| Compound | Space group | Theory | Remark | Result |
|---|---|---|---|---|
| Mn5Si3-type Y5Si3 | - | r2SCAN+D3 | - | unit cell volume (16 atoms) 390.1 Å³; volume per atom 24.38 Å³ |
| SrZnAs2O7 | P21/c | r2SCAN | - | unit cell volume 605.0 Å³; number of formula units Z 4 |
| BiCu2Sn4 | R-3m | HSE06 | - | unit cell volume (hexagonal axes) 508.3 Å³; number of atoms in the cell 21 |
| SnHg2Cd2S5 | Imm2 | LDA | - | unit cell volume 517.2 Å³; number of formula units Z 2 |
| CoNiAl2 | P21 | PBEsol | - | unit cell volume (8 atoms) 94.93 Å³; volume per atom 11.87 Å³ |
| NaZr2AsTe2 | R-3m | HSE06 | - | unit cell volume (hexagonal axes, Z = 3) 449.5 Å³; volume per atom 24.97 Å³ |
| orthorhombic CaMnO3 | - | SevenNet-0 (machine-learned potential) | not the ground state | unit cell volume 218.2 Å³; number of formula units Z 4 |
| Lu4P3Bi | Pm-3m | r2SCAN | - | unit cell volume 187.1 Å³; number of atoms in the cell 8 |